Computed values

With r2SCANh, we obtain for Ga18O19(AsO4)5(NO3) (P1) a magnetic moment per formula unit of 0.00 μB.

Calculations on Mg₁₆W₇TeO₄₀ (Fmm2, No. 42) with r2SCANh yield a magnetic moment per formula unit of 0.00 μB.

With r²SCAN, we obtain for V₃Te (Pm-3n, No. 223) a magnetic moment per formula unit of 0.00 μB.

Calculations on Sc4Zr3NbN8 (I4/mmm) with r²SCAN yield a magnetic moment per formula unit of 0.00 μB.

Calculations on Y₃Fe₅O₁₂ garnet with r2SCANh yield a magnetic moment per formula unit of 5.0 μB.

Calculations on CrNbVO6 (C2) with r2SCAN+rVV10 yield a magnetic moment per formula unit of 0.00 μB.

With r²SCAN, we obtain for K2BiScTe4 (P2/m) a magnetic moment per formula unit of 0.00 μB.

With r²SCAN, we obtain for double perovskite Sr₂CuWO₆ (remark: other calculations of this phase find no net moment) a magnetic moment per formula unit of 1.0 μB.